Simulation summary

CaScAu2Si2 (space group P-6m2) by DFT-r2SCAN → total DOS at the Fermi energy calculated with SOC 0.42 per eV per atom
Br6CsSb (space group C2/m) by r2SCAN+rVV10 shifted to the HSE06 gap → zero-frequency electronic refractive index 2.02, electronic part of the relative permittivity (εel) 4.08, optical constant n at 589 nm 2.35, long-wavelength Δn 0.084, optical birefringence at 589 nm 0.165, direct absorption edge (α = 1 μm⁻¹) 1.81 eV
C15H9N (space group Fdd2) by r2SCAN+rVV10 → compression modulus 16 GPa
Ir3Ti (space group Pm-3m), on the lattice of TiNi3 by BEEF-vdW → lowest optical phonon frequency at Γ (imaginary shown as negative) 193.1 1/cm